Simulation summary

r2SCAN with HSE06 band edges gives the point defect N_{O} in zirconium titanate (P2/c) (4g site at (0.26, 0.44, 0.99)) (remark: further charges may be stable) a 300 K emission peak width (FWHM) for capture of a CBM electron by the 0 charge state of 0.67 eV. DFT (r2SCAN) predicts that Sc5Co2 (C2/c) has a minimum scandium–cobalt bond distance d_min of 2.43 Å. DFT (r2SCAN) gives C14 HfAl2(10-10) surface (top layer half a layer of Al, then 2 Al and Hf2Al) a WF of 4.42 eV. r2SCAN+rVV10 predicts that sodium octahydridotriborate (Pmn21) has a formation energy from the elements of -0.21 eV atom⁻¹. r2SCAN+rVV10 predicts that InP(110) [F-43m] on TiPtGe(110) [F-43m] has a work of separation of 2.51 J m-2, a shortest distance across the interface of 2.48 Å and a dipole-induced potential shift at the interface of -0.18 eV. DFT (r2SCAN) gives V_{O}–F_{O} in alpha-quartz germanium(IV) oxide (P3121) a metastable E(2+/+) - E_VBM of 0.64 eV, a metastable E(+/0) - E_VBM of 3.32 eV and a metastable E(0/-) - E_VBM of 3.08 eV. DFT (r2SCAN) gives molybdenum boron carbide (Cmcm) a zz component of the B electric-field-gradient tensor in its principal axis system of -0.32 ×10²¹ V/m², an asymmetry parameter of the electric field gradient at B of 0.74, a magnitude of C_Q(B) of 0.316 MHz, a frequency of the uppermost B NQR line of 0.172 MHz, a zz component of the C electric-field-gradient tensor in its principal axis system of -0.19 ×10²¹ V/m² and an asymmetry parameter of the electric field gradient at C of 0.11. r2SCAN with HSE06 band edges gives O vacancy in Y2ZnO4 (C2/m) (site 4i at 0.08 0 0.65) (remark: further charges may be stable) a PL FWHM (300 K, hole capture, initial charge +1) of 0.66 eV. r2SCAN+U+rVV10 gives Rb3TiCl6 (P-1) a hole effective density of states (Nv) at 300 K of 6.6e+20 per cm³, an energy separation to the next valence band of the same spin of 1.69 eV and a separation of the valence-band edges of the two spin channels of 1.78 eV. DFT (r2SCAN) predicts that Ba2NiZn3Ge4 (P-4m2) has a number of 5p electrons per barium atom in filled states of 6.0, a Ba 5p-band center vs. E_F (occupied states) of -13.30 eV, a number of 3d electrons per nickel atom in filled states of 8.9, a Ni 3d-band center vs. E_F (occupied states) of -1.42 eV, a number of 3d electrons per zinc atom in filled states of 10 and a Zn 3d-band center vs. E_F (occupied states) of -7.50 eV. DFT (r2SCAN) predicts that InSbS4 (Imma) has a calculated minimum direct energy gap of 0.36 eV and a calculated fundamental gap including spin–orbit effects of 0.30 eV. DFT (r2SCAN) gives CoZr2S4 (Cm) a minimum cobalt–sulfur bond distance d_min of 2.18 Å and a minimum zirconium–sulfur bond distance d_min of 2.54 Å. HSE06+SOC predicts that holes in Sr6Si2NF (Fm-3m) has a (PF/τ)_max (300 K) of 8.3 ×10¹⁰ W/(m K² s), a (PF/τ)_max (600 K) of 21 ×10¹⁰ W/(m K² s) and a (PF/τ)_max (900 K) of 35 ×10¹⁰ W/(m K² s). r2SCAN+rVV10 predicts that a self-trapped hole polaron in Cd4TeSe2S (I-42m) (remark: no self-trapped carrier was found) has a polaron stabilization energy of 0.00 eV. r2SCAN+U+rVV10 shifted to the HSE06 gap gives AgFe2Br8 (C2/m) a n(0) of 2.55, an ε_∞ of 6.53, a refractive index n (λ = 589 nm) of 1.86, a zero-frequency electronic birefringence Δn(0) of 0.614, a birefringence at 589 nm of 0.366 and an energy at which direct absorption first reaches 1 per micrometre of 0.90 eV. r2SCAN+U+rVV10 shifted to the HSE06 gap gives manganese hexafluorozirconate (C2/m) an energy at which direct absorption first reaches 1 per micrometre of 5.70 eV, a calculated blueshift of the absorption onset from the bandgap of 0.22 eV, an energy at which direct absorption first reaches 10 per micrometre of 7.31 eV, an α_dir(589 nm) of 0.00 per μm and a maximum theoretical PV efficiency for a 0.5-micrometer-thick absorber (direct absorption only) of 0.0 %. DFT-PBEsol gives MgZrIrIn (F-43m) (+3% [110] uniaxial strain, lateral dimensions fixed) a softest optical mode frequency at q = 0 (negative if unstable) of 111.1 cm^-1. r2SCAN+rVV10 predicts that ScF3(110) [Pm-3m] on Si(100) [Fd-3m], fit 3 has a shortest distance across the interface of 1.68 Å and a dipole-induced potential shift at the interface of 0.171 eV. rVV10 predicts that SnSb3Te6 (Cm) has a softest optical mode frequency at q = 0 (negative if unstable) of 31.76 cm^-1. DFT (r2SCAN) gives LaSc2Zn (P4/mmm) a volume-normalised absorption cross-section of a small spherical particle in water over 400–700 nm of 16 μm²/μm³ and a volume-normalised absorption cross-section of a small spherical particle in water over 700–1350 nm of 4.9 μm²/μm³. DFT (r2SCAN) predicts that Ca2RuIrGaSi (Pmm2) has a softest optical mode frequency at q = 0 (negative if unstable) of 130.4 cm^-1. DFT (r2SCAN) gives Bi2Mg4O9 (P-3c1) a C11 of 255 GPa, a C12 of 103 GPa, a C13 of 78.2 GPa, a C33 of 240 GPa, a C44 of 73.6 GPa and a C14 of 8.2 GPa. DFT (r2SCAN) predicts that tin-119 Mössbauer spectra of SrPdSnSi2 (I4mm) has a Sn IS vs. CaSnO3 or SnO2 of 1.97 mm/s, a Sn Mössbauer ΔE_Q of 0.64 mm/s, a zz component of the Sn electric-field-gradient tensor in its principal axis system of -7.67 ×10²¹ V/m² and an asymmetry parameter of the electric field gradient at Sn of 0.00. DFT (r2SCAN) gives Fe2Ga3 (P-3m1) a highest spin moment in any atom-centred sphere of 2.44 μ_B.